Simulation summary

## MgCdGe2As4 [I-4, No. 82], Ge-on-Mg antisite (GeMg)
r²SCAN+rVV10 with HSE06 band edges results
zero-phonon line for hole capture in charge state +1: 0.64 eV
Franck–Condon shift for hole capture at charge +1: 0.23 eV
average phonon energy ⟨ħω⟩ for hole trapping at a defect of charge +1: 21 meV
lower-bound Huang-Rhys factor for capture of a hole by the defect with charge +1: 11.3
classical activation barrier to radiationless hole capture at a centre of charge +1: 0.18 eV
peak emission energy Eem for hole capture at charge +1 (if radiative): 0.41 eV

## Co2Ni9As [P4/mmm], -2.4% biaxial strain in the (001) plane, other dimensions held
CHGNet 0.3.0 (machine-learned potential) results
strain energy Es: 15.22 meV atom⁻¹
mean biaxial stress (tension positive): -9.918 GPa

## vanadium(IV) sulfide (VS2) [R-3m, No. 166]
r²SCAN+rVV10 results
wavelength of the reflectance dip: 420 nm
R at the reflectance dip: 26 %

## CoRh6Pt2 [C2/m, No. 12]
r²SCAN results
modulus of the Co atomic spin moment with SO coupling: 2.27 Bohr magnetons
modulus of the Rh atomic spin moment with SO coupling: 0.32 Bohr magnetons

## MgZn5O6 [C2/m, No. 12], neutral Mg-on-Zn antisite (MgZn) (site 1 of 3), 36-atom supercell
HSE06 results
calculated maximum gap around the Fermi energy: 3.249 eV
calculated highest occupied to lowest unoccupied eigenvalue gap: 3.249 eV

## In2Al3BiSb4 [R3m], (11-20) surface
r²SCAN+rVV10 results
surface ionization potential: 4.85 eV

## AgPO3 [P21/c], S on O's site, site 4e at 0.12 0.49 0.67, in the growth that favours it most
r²SCAN with HSE06 band edges results
formation energy with the Fermi level at midgap: 0.45 eV

## RbZnAuSe2 [Cmme, No. 67]
r²SCAN+rVV10 results
m*_DOS (electrons): 0.38 m_0
effective density of states for electrons at T = 300 K: 5.9e+18 per cm³
energy separation to the next conduction band: 0.37 eV
mh*: 0.54 m_0
DOS effective mass m*_DOS (holes): 1.4 m_0
effective density of states in the valence band at 300 K: 4.3e+19 per cm³

## K2Mn3O7 [P-1]
r²SCAN+U results
magnetic transition temperature from mean-field theory (MFT): 41 K
θCW: 41 K

## Mg4S2SeTe [P4mm, No. 99]
r²SCAN results
calculated direct gap Eg,dir: 2.374 eV

## SrCuScSe2S [Cmcm, No. 63], vacant Sr site (VSr)
r²SCAN with HSE06 band edges results
remark: further charges may be stable
charge-state transition level (2−/1−) referenced to the VBM: 0.15 eV
charge-state transition level (2−/1−) under the CBM: 1.47 eV

## Rb3K2IrO6 [C2/m, No. 12]
r²SCAN results
ωp: 0.83 eV
Fermi velocity vF (rms): 0.86 ×10⁵ m/s
interconnect figure of merit ρλ: 66.7 ×10⁻¹⁶ Ω m²
lowest free-carrier plasma energy: 0.35 eV
maximum plasma frequency: 1.19 eV
ρλ along the most favorable axis: 36.3 ×10⁻¹⁶ Ω m²